PET-OMat-S (machine-learned potential) gives CoTi₅ (Cmmm, No. 65) a volume of the unit cell (Z = 2) of 189.7 Å³ and a volume per atom of 15.80 Å³.